Calculated properties

Q: What does DFT (r2SCAN) give for Sc4AsPS2 (space group P2/m)?
A: The electric field gradient V_zz at As is 0.36 ×10²¹ V/m², the quadrupole asymmetry parameter for arsenic is 0.17, the magnitude of the As quadrupole coupling constant is 2.68 MHz, the highest NQR transition frequency for As is 1.35 MHz, the electric field gradient V_zz at P is 0.31 ×10²¹ V/m² and the quadrupole asymmetry parameter for phosphorus is 0.28.

Task: estimate the r2SCAN+rVV10 result for BaAgCdCl6 (space group C2).
Answer: electric field gradient V_zz at Cd -4.96 ×10²¹ V/m² and quadrupole asymmetry parameter for cadmium 0.88

Q: What does DFT (r2SCAN) give for CuCr4TiSe8 (space group F-43m)?
A: The electric field gradient V_zz at Cu is 0.00 ×10²¹ V/m², the electric field gradient V_zz at Cr is -0.72 ×10²¹ V/m², the quadrupole asymmetry parameter for chromium is 0.00, the magnitude of the Cr quadrupole coupling constant is 2.62 MHz, the highest NQR transition frequency for Cr is 1.31 MHz and the electric field gradient V_zz at Ti is 0.00 ×10²¹ V/m².

Task: estimate the DFT (r2SCAN) result for pre-perovskite lead titanate (space group I4/m).
Answer: electric field gradient V_zz at Pb -37.4 ×10²¹ V/m², quadrupole asymmetry parameter for lead 0.35, electric field gradient V_zz at Ti 1.40 ×10²¹ V/m², quadrupole asymmetry parameter for titanium 0.60, magnitude of the Ti quadrupole coupling constant 8.38 MHz and highest NQR transition frequency for Ti 1.73 MHz

Q: What does DFT (r2SCAN) give for AlMn3 (space group Pmmm)?
A: The electric field gradient V_zz at Al is -1.40 ×10²¹ V/m², the quadrupole asymmetry parameter for aluminum is 0.21, the magnitude of the Al quadrupole coupling constant is 4.97 MHz and the highest NQR transition frequency for Al is 1.48 MHz.

Task: estimate the r2SCAN+rVV10 result for Ba3Tl2I8 (space group C2/m).
Answer: electric field gradient V_zz at Tl 5.50 ×10²¹ V/m² and quadrupole asymmetry parameter for thallium 0.40

Task: estimate the r2SCAN+rVV10 result for HgAg2GeSe4 (space group I-42m).
Answer: electric field gradient V_zz at Ag -3.86 ×10²¹ V/m², quadrupole asymmetry parameter for silver 0.00 and quadrupole asymmetry parameter for germanium 0.00

Q: What does DFT (r2SCAN) give for Pd9Sc2Te (space group P4/mmm)?
A: The electric field gradient V_zz at Sc is 0.19 ×10²¹ V/m², the quadrupole asymmetry parameter for scandium is 0.00, the magnitude of the Sc quadrupole coupling constant is 1.00 MHz, the highest NQR transition frequency for Sc is 0.215 MHz, the electric field gradient V_zz at Te is 14.3 ×10²¹ V/m² and the quadrupole asymmetry parameter for tellurium is 0.00.

Task: estimate the r2SCAN+rVV10 result for C12H16FNO4 (space group P-1).
Answer: electric field gradient V_zz at N -3.52 ×10²¹ V/m², quadrupole asymmetry parameter for nitrogen 0.85, magnitude of the N quadrupole coupling constant 1.74 MHz, highest NQR transition frequency for N 1.68 MHz, electric field gradient V_zz at F 27.6 ×10²¹ V/m² and quadrupole asymmetry parameter for fluorine 0.14

Task: estimate the r2SCAN+rVV10 result for AuK5Sb2 (space group R-3m).
Answer: electric field gradient V_zz at Sb 12.1 ×10²¹ V/m², quadrupole asymmetry parameter for antimony 0.00, magnitude of the Sb quadrupole coupling constant 158 MHz and highest NQR transition frequency for Sb 47.5 MHz

Task: estimate the DFT (r2SCAN) result for Ti3PN (space group Cmcm).
Answer: electric field gradient V_zz at P -1.36 ×10²¹ V/m², quadrupole asymmetry parameter for phosphorus 0.07, electric field gradient V_zz at N -1.62 ×10²¹ V/m², quadrupole asymmetry parameter for nitrogen 0.72, magnitude of the N quadrupole coupling constant 0.801 MHz and highest NQR transition frequency for N 0.746 MHz

Task: estimate the DFT (r2SCAN) result for Ca2Rh2Bi (space group C2/c).
Answer: electric field gradient V_zz at Bi -13.6 ×10²¹ V/m², quadrupole asymmetry parameter for bismuth 0.99, magnitude of the Bi quadrupole coupling constant 138 MHz and highest NQR transition frequency for Bi 21.1 MHz

Task: estimate the r2SCAN+U+rVV10 result for NiKCs2Br6 (space group P-3m1).
Answer: electric field gradient V_zz at Br 31.9 ×10²¹ V/m², quadrupole asymmetry parameter for bromine 0.02, magnitude of the Br quadrupole coupling constant 238 MHz and highest NQR transition frequency for Br 119 MHz

Task: estimate the DFT (r2SCAN) result for NbTi4Hf (space group P21/m).
Answer: electric field gradient V_zz at Hf -6.00 ×10²¹ V/m², quadrupole asymmetry parameter for hafnium 0.18, magnitude of the Hf quadrupole coupling constant 489 MHz, highest NQR transition frequency for Hf 104 MHz, electric field gradient V_zz at Nb 4.95 ×10²¹ V/m² and quadrupole asymmetry parameter for niobium 0.35

Task: estimate the DFT (r2SCAN) result for Cu2Ti3 (space group I4/mmm).
Answer: electric field gradient V_zz at Cu -1.05 ×10²¹ V/m², quadrupole asymmetry parameter for copper 0.00, magnitude of the Cu quadrupole coupling constant 5.57 MHz and highest NQR transition frequency for Cu 2.78 MHz

Task: estimate the r2SCAN+rVV10 result for AcKSiS4 (space group P21/m).
Answer: electric field gradient V_zz at K 0.80 ×10²¹ V/m², quadrupole asymmetry parameter for potassium 0.80, magnitude of the K quadrupole coupling constant 1.16 MHz, highest NQR transition frequency for K 0.641 MHz, electric field gradient V_zz at Ac -17.5 ×10²¹ V/m² and quadrupole asymmetry parameter for actinium 0.76

Q: What does DFT (r2SCAN) give for Ir2RhLaB2 (space group Cmmm)?
A: The electric field gradient V_zz at La is 33.5 ×10²¹ V/m², the quadrupole asymmetry parameter for lanthanum is 0.11, the magnitude of the La quadrupole coupling constant is 167 MHz, the highest NQR transition frequency for La is 35.8 MHz and the quadrupole asymmetry parameter for rhodium is 0.68.

Task: estimate the r2SCAN+rVV10 result for Ca6PN2I3 (space group C2/m).
Answer: electric field gradient V_zz at P 1.23 ×10²¹ V/m², quadrupole asymmetry parameter for phosphorus 0.07, electric field gradient V_zz at N 0.92 ×10²¹ V/m², quadrupole asymmetry parameter for nitrogen 0.06, magnitude of the N quadrupole coupling constant 0.457 MHz and highest NQR transition frequency for N 0.350 MHz

Q: What does DFT (r2SCAN) give for orthorhombic perovskite praseodymium gallate?
A: The electric field gradient V_zz at Ga is -0.58 ×10²¹ V/m², the quadrupole asymmetry parameter for gallium is 0.44, the magnitude of the Ga quadrupole coupling constant is 2.41 MHz and the highest NQR transition frequency for Ga is 1.24 MHz.

Task: estimate the DFT (r2SCAN) result for Ag8MgCa3 (space group R3m).
Answer: electric field gradient V_zz at Mg 0.12 ×10²¹ V/m², quadrupole asymmetry parameter for magnesium 0.00, magnitude of the Mg quadrupole coupling constant 0.554 MHz and highest NQR transition frequency for Mg 0.166 MHz

Q: What does r2SCAN+rVV10 give for Ti2HfTe4 (space group C2/m)?
A: The electric field gradient V_zz at Hf is -20.1 ×10²¹ V/m², the quadrupole asymmetry parameter for hafnium is 0.76, the magnitude of the Hf quadrupole coupling constant is 1639 MHz, the highest NQR transition frequency for Hf is 330 MHz, the electric field gradient V_zz at Ti is -2.84 ×10²¹ V/m² and the quadrupole asymmetry parameter for titanium is 0.42.

Q: What does DFT (r2SCAN) give for PdCa2 (space group I4/mcm)?
A: The electric field gradient V_zz at Ca is -3.22 ×10²¹ V/m², the quadrupole asymmetry parameter for calcium is 0.54, the magnitude of the Ca quadrupole coupling constant is 3.17 MHz, the highest NQR transition frequency for Ca is 0.659 MHz, the electric field gradient V_zz at Pd is -9.00 ×10²¹ V/m² and the quadrupole asymmetry parameter for palladium is 0.00.

Task: estimate the DFT (r2SCAN) result for ScKHBP2O9 (space group P-1).
Answer: electric field gradient V_zz at K 0.96 ×10²¹ V/m², quadrupole asymmetry parameter for potassium 0.88, magnitude of the K quadrupole coupling constant 1.39 MHz, highest NQR transition frequency for K 0.782 MHz, electric field gradient V_zz at Sc 1.47 ×10²¹ V/m² and quadrupole asymmetry parameter for scandium 0.27

Task: estimate the DFT (r2SCAN) result for Sc4PS4 (space group I4/m).
Answer: electric field gradient V_zz at Sc 1.48 ×10²¹ V/m², quadrupole asymmetry parameter for scandium 0.47, magnitude of the Sc quadrupole coupling constant 7.88 MHz, highest NQR transition frequency for Sc 1.65 MHz, electric field gradient V_zz at P 3.31 ×10²¹ V/m² and quadrupole asymmetry parameter for phosphorus 0.00